Computed values

crystal  symmetry  method  result
CaCu4As2  R-3m  r²SCAN+rVV10, from the Fermi surface  mean plasma frequency 3.30 eV
B6O  R-3m  hybrid DFT (HSE06)  computed least direct gap 2.80 eV
Cu2Nb3S6  Cm  DFT (r2SCAN)  energy above competing phases -4 meV/atom; states at Fermi level 0.27 per eV per atom
CuYSi  P6_3/mmc  anisotropic Eliashberg theory in PBEsol  superconducting temperature by anisotropic Eliashberg theory 0.1 K
Cs2RbBiCl6  R-3  hybrid DFT (HSE06)  computed band gap 5.00 eV
CaHfS3  Pnma  r²SCAN+rVV10  formation energy -2.05 eV/atom
CdScLu  P6_3/mmc  DFT (r2SCAN)  formation energy -0.21 eV/atom
Zn3Mg2Si4P9  C2  DFT (r2SCAN)  density 2.96 g/cm³; cohesive energy 3.56 eV/atom; states at Fermi level 0.198 per eV per atom
SrZnAsF  P4/nmm  r²SCAN+rVV10  volume 18.8 Å³/atom
Pd2BeSi  Fm-3m  DFT (r2SCAN)  magnetic moment 0.00 μB/atom
NaTl2LuF6  Fm-3m  DFT (r2SCAN)  density 7.17 g/cm³; energy above competing phases 15 meV/atom; cohesive energy 4.59 eV/atom
NiPdGe2  P2_1/m  DFT (LDA)  volume 14.2 Å³/atom